Calculated properties

[DFT (r2SCAN)] RhRu2Zr3 in P4/mmm, #123, Mössbauer signal from 99Ru nuclei: isomer shift against Ru metal (Ru) = -0.06 mm/s, quadrupole coupling (Ru) = 0.02 mm/s